Compound; Space group; Functional; Result
LaZrO2N; Pnma; r2SCAN; "RMS atomic displacement (La, a axis, 298 K) 0.090 Å; b-axis RMS displacement of La at 298 K 0.072 Å; u_rms,∥c(La, 298 K) 0.084 Å; RMS atomic displacement (Zr, a axis, 298 K) 0.060 Å; b-axis RMS displacement of Zr at 298 K 0.066 Å; u_rms,∥c(Zr, 298 K) 0.059 Å"
Mg14ZnNiO16; Pmmm; r²SCAN+U; "RMS atomic displacement (Mg, a axis, 298 K) 0.063 Å; b-axis RMS displacement of Mg at 298 K 0.063 Å; u_rms,∥c(Mg, 298 K) 0.063 Å; RMS atomic displacement (Zn, a axis, 298 K) 0.064 Å; b-axis RMS displacement of Zn at 298 K 0.067 Å; u_rms,∥c(Zn, 298 K) 0.066 Å"
tin hexaselenohypodiphosphate; P21/c; r²SCAN+rVV10; "RMS atomic displacement (Se, a axis, 298 K) 0.122 Å; b-axis RMS displacement of Se at 298 K 0.125 Å; u_rms,∥c(Se, 298 K) 0.124 Å"
Ba2CaUO6; P21/c; r2SCAN; "RMS atomic displacement (Ba, a axis, 298 K) 0.090 Å; b-axis RMS displacement of Ba at 298 K 0.100 Å; u_rms,∥c(Ba, 298 K) 0.094 Å; RMS atomic displacement (Ca, a axis, 298 K) 0.074 Å; b-axis RMS displacement of Ca at 298 K 0.074 Å; u_rms,∥c(Ca, 298 K) 0.077 Å"
Cu3PSe2S2; Pmn21; r2SCAN; "RMS atomic displacement (Cu, a axis, 298 K) 0.133 Å; b-axis RMS displacement of Cu at 298 K 0.121 Å; u_rms,∥c(Cu, 298 K) 0.116 Å; RMS atomic displacement (P, a axis, 298 K) 0.086 Å; b-axis RMS displacement of P at 298 K 0.083 Å; u_rms,∥c(P, 298 K) 0.080 Å"
Li2BaBe4O6; P4/ncc; r2SCAN; "u_rms,∥c(O, 298 K) 0.072 Å; rms vibrational amplitude of oxygen in a direction perpendicular to c at 298 K 0.075 Å"
Sr2LaSbO6; R-3; r2SCAN; "u_rms,∥c(Sr, 298 K) 0.118 Å; rms vibrational amplitude of strontium in a direction perpendicular to c at 298 K 0.096 Å; u_rms,∥c(La, 298 K) 0.078 Å; rms vibrational amplitude of lanthanum in a direction perpendicular to c at 298 K 0.073 Å; u_rms,∥c(Sb, 298 K) 0.062 Å; rms vibrational amplitude of antimony in a direction perpendicular to c at 298 K 0.059 Å"
monoclinic SiP2O7; P21/c; r2SCAN; "RMS atomic displacement (O, a axis, 298 K) 0.080 Å; b-axis RMS displacement of O at 298 K 0.082 Å; u_rms,∥c(O, 298 K) 0.079 Å"
BaLaCuTe3; P21/m; r²SCAN+rVV10; "RMS atomic displacement (Ba, a axis, 298 K) 0.116 Å; b-axis RMS displacement of Ba at 298 K 0.105 Å; u_rms,∥c(Ba, 298 K) 0.123 Å; RMS atomic displacement (La, a axis, 298 K) 0.104 Å; b-axis RMS displacement of La at 298 K 0.094 Å; u_rms,∥c(La, 298 K) 0.121 Å"
phoenicochroite (dilead chromate oxide); -; r2SCAN; "RMS atomic displacement (O, a axis, 298 K) 0.145 Å; b-axis RMS displacement of O at 298 K 0.174 Å; u_rms,∥c(O, 298 K) 0.161 Å"
Na2AgF4; P21/c; r2SCAN; "RMS atomic displacement (F, a axis, 298 K) 0.139 Å; b-axis RMS displacement of F at 298 K 0.129 Å; u_rms,∥c(F, 298 K) 0.136 Å"
KIn(CO3)2; R-3; r2SCAN; "u_rms,∥c(K, 298 K) 0.113 Å; rms vibrational amplitude of potassium in a direction perpendicular to c at 298 K 0.131 Å; u_rms,∥c(In, 298 K) 0.111 Å; rms vibrational amplitude of indium in a direction perpendicular to c at 298 K 0.082 Å; u_rms,∥c(C, 298 K) 0.111 Å; rms vibrational amplitude of carbon in a direction perpendicular to c at 298 K 0.089 Å"
monoclinic strontium zinc tungstate; -; r2SCAN; "RMS atomic displacement (W, a axis, 298 K) 0.061 Å; b-axis RMS displacement of W at 298 K 0.060 Å; RMS atomic displacement (O, a axis, 298 K) 0.093 Å; b-axis RMS displacement of O at 298 K 0.098 Å; u_rms,∥c(O, 298 K) 0.096 Å"
calcium hydride iodide; P4/nmm; r²SCAN+rVV10; "u_rms,∥c(Ca, 298 K) 0.133 Å; rms vibrational amplitude of calcium in a direction perpendicular to c at 298 K 0.099 Å; u_rms,∥c(H, 298 K) 0.166 Å; rms vibrational amplitude of hydrogen in a direction perpendicular to c at 298 K 0.155 Å; u_rms,∥c(I, 298 K) 0.130 Å; rms vibrational amplitude of iodine in a direction perpendicular to c at 298 K 0.112 Å"
potassium lanthanum tetraphosphate; P21; r2SCAN; "RMS atomic displacement (K, a axis, 298 K) 0.124 Å; b-axis RMS displacement of K at 298 K 0.197 Å; u_rms,∥c(K, 298 K) 0.125 Å; RMS atomic displacement (La, a axis, 298 K) 0.078 Å; b-axis RMS displacement of La at 298 K 0.080 Å; u_rms,∥c(La, 298 K) 0.078 Å"
BaRh2P2; I4/mmm; r2SCAN; "u_rms,∥c(Ba, 298 K) 0.100 Å; rms vibrational amplitude of barium in a direction perpendicular to c at 298 K 0.104 Å; u_rms,∥c(Rh, 298 K) 0.093 Å; rms vibrational amplitude of rhodium in a direction perpendicular to c at 298 K 0.063 Å; u_rms,∥c(P, 298 K) 0.088 Å; rms vibrational amplitude of phosphorus in a direction perpendicular to c at 298 K 0.077 Å"
clinohedrite (CaZnSiO4·H2O); -; r2SCAN; "RMS atomic displacement (Ca, a axis, 298 K) 0.086 Å; b-axis RMS displacement of Ca at 298 K 0.083 Å; u_rms,∥c(Ca, 298 K) 0.080 Å; RMS atomic displacement (Zn, a axis, 298 K) 0.088 Å; b-axis RMS displacement of Zn at 298 K 0.079 Å; u_rms,∥c(Zn, 298 K) 0.088 Å"
CsAgO; I4/mmm; r²SCAN+rVV10; "u_rms,∥c(Cs, 298 K) 0.140 Å; rms vibrational amplitude of cesium in a direction perpendicular to c at 298 K 0.148 Å; u_rms,∥c(Ag, 298 K) 0.147 Å; rms vibrational amplitude of silver in a direction perpendicular to c at 298 K 0.134 Å; u_rms,∥c(O, 298 K) 0.166 Å; rms vibrational amplitude of oxygen in a direction perpendicular to c at 298 K 0.137 Å"
CaNiAl9; P63/mmc; r2SCAN; "u_rms,∥c(Ca, 298 K) 0.105 Å; rms vibrational amplitude of calcium in a direction perpendicular to c at 298 K 0.155 Å; u_rms,∥c(Ni, 298 K) 0.067 Å; rms vibrational amplitude of nickel in a direction perpendicular to c at 298 K 0.086 Å; u_rms,∥c(Al, 298 K) 0.089 Å; rms vibrational amplitude of aluminum in a direction perpendicular to c at 298 K 0.095 Å"
ZnNiFeF6; P42nm; r²SCAN+U; "u_rms,∥c(F, 298 K) 0.091 Å; rms vibrational amplitude of fluorine in a direction perpendicular to c at 298 K 0.111 Å"
Ba3Se2S; C2/c; r²SCAN+rVV10; "RMS atomic displacement (S, a axis, 298 K) 0.109 Å; b-axis RMS displacement of S at 298 K 0.111 Å; u_rms,∥c(S, 298 K) 0.109 Å"
YPaS4; C2/m; r²SCAN+rVV10; "RMS atomic displacement (S, a axis, 298 K) 0.116 Å; b-axis RMS displacement of S at 298 K 0.103 Å; u_rms,∥c(S, 298 K) 0.113 Å"
Bi2CoSnO6; P21/c; r²SCAN+U; "RMS atomic displacement (Bi, a axis, 298 K) 0.078 Å; b-axis RMS displacement of Bi at 298 K 0.080 Å; u_rms,∥c(Bi, 298 K) 0.097 Å; RMS atomic displacement (Co, a axis, 298 K) 0.076 Å; b-axis RMS displacement of Co at 298 K 0.084 Å; u_rms,∥c(Co, 298 K) 0.073 Å"
Ba5Ho8Zn4O21; I4/m; r2SCAN; "u_rms,∥c(O, 298 K) 0.082 Å; rms vibrational amplitude of oxygen in a direction perpendicular to c at 298 K 0.083 Å"